{"formula": "monoclinic ordered Hf0.6Ti0.4S0.8Se1.2", "sg": "Cm", "xc": "r2SCAN+D3(BJ)", "unit-cell volume [Å³]": 684.8, "number of atoms in the cell": 30}
{"formula": "cubic BiIrS", "sg": "P2_13", "xc": "r2SCAN meta-GGA", "unit-cell volume (Z = 4) [Å³]": 236.8, "volume per atom [Å³]": 19.73}
{"formula": "tetragonal MnPd12Pt3", "sg": "P4/mmm", "xc": "r2SCAN meta-GGA", "unit-cell volume [Å³]": 239.7, "number of atoms in the cell": 16}
{"formula": "tetragonal LaZnSi3", "sg": "I-4m2", "xc": "GGA-PBEsol", "unit-cell volume (10 atoms) [Å³]": 184.1, "volume per atom [Å³]": 18.41}
{"formula": "Nb3Pd", "sg": "Pm-3n", "xc": "r2SCAN meta-GGA", "unit-cell volume (Z = 2) [Å³]": 138.6, "volume per atom [Å³]": 17.32}
{"formula": "Nb2O5", "sg": "I4/mmm", "xc": "GGA-PBEsol", "unit-cell volume (14 atoms) [Å³]": 262.4}
{"formula": "rhombohedral SrPtAl2", "sg": "R3m", "xc": "PET-OMat-S (machine-learned potential)", "unit-cell volume (hexagonal axes) [Å³]": 286.1, "number of formula units Z": 3}
{"formula": "wurtzite gallium mononitride", "xc": "GFN1-xTB (tight binding)", "unit-cell volume [Å³]": 51.82, "number of atoms in the cell": 4, "volume per atom [Å³]": 12.96}
{"formula": "BiSBr", "sg": "P21/m", "xc": "HSE06+D3", "unit-cell volume [Å³]": 186.7, "number of atoms in the cell": 6}
{"formula": "Zr3Cu4Ge2", "sg": "P-62m", "xc": "GGA-PBEsol", "unit-cell volume (9 atoms) [Å³]": 139.6, "volume per atom [Å³]": 15.51}
{"formula": "Al3Ti3C4", "sg": "P3m1", "xc": "MACE-MPA-0 (machine-learned potential)", "unit-cell volume [Å³]": 124.8, "number of atoms in the cell": 10, "volume per atom [Å³]": 12.48}
{"formula": "orthorhombic RbTlCrF6", "sg": "Imma", "xc": "PBE+U", "unit-cell volume (36 atoms) [Å³]": 635.0, "volume per atom [Å³]": 17.64}